| Compound | Space group | Method | Remark | Result |
|---|---|---|---|---|
| Sr2Si2Se5 | P21/c | r2SCAN+rVV10 with HSE06 band edges | - | p-type pinning energy E_pin(p) − E_VBM 0.44 eV; E_C − E_F at the n-type dopability limit 0.88 eV |
| 3R-WS2 | R3m | r2SCAN+rVV10 with HSE06 band edges | - | p-type pinning energy E_pin(p) − E_VBM -1.95 eV; E_C − E_F at the n-type dopability limit -0.90 eV |
| ordered MgSe0.5S0.5 | R-3m, #166 | r2SCAN with HSE06 band edges | - | p-type pinning energy E_pin(p) − E_VBM -0.11 eV; E_C − E_F at the n-type dopability limit -0.05 eV |
| Te2O5 | P21 | r2SCAN with HSE06 band edges | - | p-type pinning energy E_pin(p) − E_VBM 0.99 eV; E_C − E_F at the n-type dopability limit 0.10 eV |
| orthorhombic Sr2Si | Pnma | r2SCAN with HSE06 band edges | - | p-type pinning energy E_pin(p) − E_VBM -0.03 eV; E_C − E_F at the n-type dopability limit -0.65 eV |
| Al2MoO6 | P4_2/mnm, #136 | r2SCAN with HSE06 band edges | only lower bounds | p-type pinning energy E_pin(p) − E_VBM 1.46 eV; E_C − E_F at the n-type dopability limit -0.57 eV |
| Sr2CoTaO6 | Fm-3m, #225 | r2SCAN with HSE06 band edges | - | p-type pinning energy E_pin(p) − E_VBM 1.61 eV; E_C − E_F at the n-type dopability limit 0.79 eV |
| Pb2(SO4)F2 | C2/c | r2SCAN with HSE06 band edges | - | p-type pinning energy E_pin(p) − E_VBM 0.79 eV |